rhombohedral SrB2S4 (R-3, rhombohedral)
functional: r²SCAN
wavenumber of the most intense infrared band: 863 cm-1
infrared intensity IIR of the strongest IR-active phonon: 1910 km/mol
total intensity of the IR-active modes: 3106 km/mol
frequency of the highest polar LO mode: 964 cm-1